trigonal Mg₂CaP₂ (#164)
functional: r2SCAN
bulk modulus: 61 GPa

Rb2NbBr2Cl4 (I4/mmm)
functional: HSE06
computed band gap: 1.2 eV